Computed values

CaZrBi (I4/mmm); r2SCAN+rVV10; imaginary part of the interband dielectric function at 3 eV 11; imaginary part of the interband dielectric function at 5 eV 10
Ti2WAl (P4/mmm); r²SCAN; imaginary part of the interband dielectric function at 3 eV 18; imaginary part of the interband dielectric function at 5 eV 12
InIr4La2Sb3 (P-4m2); r²SCAN; imaginary part of the interband dielectric function at 0.5 eV 33; imaginary part of the interband dielectric function at 0.75 eV 29; imaginary part of the interband dielectric function at 1 eV 22; imaginary part of the interband dielectric function at 1.25 eV 20; imaginary part of the interband dielectric function at 1.5 eV 17; imaginary part of the interband dielectric function at 2 eV 14
Y4Ni4Al (C2/m); r²SCAN; imaginary part of the interband dielectric function at 0.5 eV 88; imaginary part of the interband dielectric function at 0.75 eV 59; imaginary part of the interband dielectric function at 1 eV 37; imaginary part of the interband dielectric function at 1.25 eV 24; imaginary part of the interband dielectric function at 1.5 eV 20; imaginary part of the interband dielectric function at 2 eV 18
TaZnAl4 (Pmmm); r²SCAN; imaginary part of the interband dielectric function at 3 eV 24; imaginary part of the interband dielectric function at 5 eV 9.4
RhNi2Sc6 (Immm); r²SCAN; imaginary part of the interband dielectric function at 3 eV 13; imaginary part of the interband dielectric function at 5 eV 6.8
SnY2CaN (P4/mmm); r²SCAN; imaginary part of the interband dielectric function at 3 eV 14; imaginary part of the interband dielectric function at 5 eV 7.9
GaPd3La2 (Fmmm); r²SCAN; imaginary part of the interband dielectric function at 3 eV 12; imaginary part of the interband dielectric function at 5 eV 5.5
ZnPd3B (Cmmm); r²SCAN; imaginary part of the interband dielectric function at 0.5 eV 40; imaginary part of the interband dielectric function at 0.75 eV 29; imaginary part of the interband dielectric function at 1 eV 25; imaginary part of the interband dielectric function at 1.25 eV 24; imaginary part of the interband dielectric function at 1.5 eV 18; imaginary part of the interband dielectric function at 2 eV 19
Ga5InCu (P4/mmm); r²SCAN; imaginary part of the interband dielectric function at 0.5 eV 131; imaginary part of the interband dielectric function at 0.75 eV 122; imaginary part of the interband dielectric function at 1 eV 80; imaginary part of the interband dielectric function at 1.25 eV 49; imaginary part of the interband dielectric function at 1.5 eV 34; imaginary part of the interband dielectric function at 2 eV 25
Cu4Hf3Si4 (Immm); r²SCAN; imaginary part of the interband dielectric function at 0.5 eV 43; imaginary part of the interband dielectric function at 0.75 eV 23; imaginary part of the interband dielectric function at 1 eV 20; imaginary part of the interband dielectric function at 1.25 eV 20; imaginary part of the interband dielectric function at 1.5 eV 17; imaginary part of the interband dielectric function at 2 eV 19
Sc4Pt2Al (R-3m); r²SCAN; imaginary part of the interband dielectric function at 0.5 eV 53; imaginary part of the interband dielectric function at 0.75 eV 37; imaginary part of the interband dielectric function at 1 eV 27; imaginary part of the interband dielectric function at 1.25 eV 23; imaginary part of the interband dielectric function at 1.5 eV 19; imaginary part of the interband dielectric function at 2 eV 14
SnGa4Ag3Ca2 (P-4m2); r²SCAN; imaginary part of the interband dielectric function at 0.5 eV 77; imaginary part of the interband dielectric function at 0.75 eV 53; imaginary part of the interband dielectric function at 1 eV 24; imaginary part of the interband dielectric function at 1.25 eV 14; imaginary part of the interband dielectric function at 1.5 eV 12; imaginary part of the interband dielectric function at 2 eV 16
Y5CaSb6 (C2/m); r2SCAN+rVV10; imaginary part of the interband dielectric function at 3 eV 9.2; imaginary part of the interband dielectric function at 5 eV 9.5
AuPtRhZr (Pmmm); r²SCAN; imaginary part of the interband dielectric function at 3 eV 32; imaginary part of the interband dielectric function at 5 eV 9.0
Ga8Cu2Pd (C2/m); r²SCAN; imaginary part of the interband dielectric function at 3 eV 11; imaginary part of the interband dielectric function at 5 eV 4.9